Calculated properties

| Crystal | Symmetry | System | Functional | Result |
|---|---|---|---|---|
| BaSi4O9 | P321 | interstitial O | HSE06 | transition level above valence band (+2/0) 1.00 eV; transition level below conduction band (+2/0) 5.46 eV; transition level above valence band (0/-1) 3.51 eV; transition level below conduction band (0/-1) 2.94 eV; transition level above valence band (-1/-2) 4.79 eV; transition level below conduction band (-1/-2) 1.66 eV |
| orthorhombic Sb2Se3 | Pnma | C on Sb's site, site 4c at 0.36 0.25 0.96 | HSE06 | transition level above valence band (+1/0) 1.00 eV; transition level below conduction band (+1/0) 0.44 eV; transition level above valence band (0/-1) 1.32 eV; transition level below conduction band (0/-1) 0.12 eV |